Crystal & Space group & Method & Result \\
\hline
AlGaIn2Sb4 & Amm2, orthorhombic & DFT (PBEsol) & volume of the unit cell (16 atoms) 507.7 Å³; volume per atom 31.73 Å³ \\
η2-AlCu & - & EAM (force field) & volume of the unit cell (Z = 10) 268.8 Å³ \\
Ga12Ge2In11P23 & P3m1, trigonal & hybrid DFT (HSE06) & volume of the unit cell 1102 Å³; number of atoms in the cell 48 \\
As4BaCsPd4 & P4/mmm, tetragonal & DFT (r2SCAN) & volume of the unit cell (Z = 1) 242.7 Å³ \\
defect chalcopyrite Ga2S4Zn & - & vdW-DF2 & volume of the unit cell 321.7 Å³; number of formula units Z 2 \\
AlBe4Nb & Cmmm, orthorhombic & DFT (r2SCAN) & volume of the unit cell 129.4 Å³; number of atoms in the cell 12 \\
Bi2S2Sb2Se3Te & Pm, monoclinic & PET-MAD-S 1.6+D3(BJ) (machine-learned potential) & volume of the unit cell 560.6 Å³; number of atoms in the cell 20 \\
CsCl-type YZn & - & DFT (PBE) & volume of the unit cell (Z = 1) 44.95 Å³ \\
GeTeTh & P4/nmm, tetragonal & r2SCAN+rVV10 & volume of the unit cell 164.1 Å³; number of formula units Z 2; volume per atom 27.35 Å³ \\
Cu4MoPt5 & P4/mmm, tetragonal & PET-OMat-S (machine-learned potential) & volume of the unit cell 141.1 Å³; number of atoms in the cell 10 \\
CoLaSi2 & Cmcm, orthorhombic & rVV10 & volume of the unit cell (Z = 4) 293.1 Å³ \\
B2 CdY & Pm-3m, cubic & DFT (r2SCAN) & volume of the unit cell (2 atoms) 52.20 Å³ \\